TaCo₃ (I4/mmm)
functional: r2SCAN
density of states within about 0.4 eV of the Fermi level: 1.073 states/eV per atom